Computed values

We ran r2SCAN+rVV10 on O₂₀Sr₅Ta₆ (P1̄) and found that its calculated band gap is 3.44 eV.